Simulation summary

NdNi₂Al₃ in No. 191 by r2SCAN meta-GGA (remark: metallic, and in good metals electrons carry most of the heat) → K/G 1.62, longitudinal wave velocity 6.07 km/s, vt 3.53 km/s, average speed of sound 3.92 km/s, ΘD 460 K, κph,min 1.1 W m-1 K-1